{"formula": "CuCoPdO4", "sg": "Imma", "xc": "r2SCAN+U", "average volume per atom [Å^3/atom]": 10.3}